Calculated properties

Crystal & Space group & Functional & Formation energy [eV per atom] & experiment \\
\hline
MgCdSeS & P3m1 & r²SCAN+rVV10 & -1.13 & - \\
MgPtAuIn & P4mm & DFT-r2SCAN & -0.54 & - \\
C40 NbGe$_{2}$ & - & DFT-r2SCAN & -0.33 & formation enthalpy -20.8 kcal/mol (298 K) \\
rock-salt ThGe & - & r²SCAN+rVV10 & -0.90 & - \\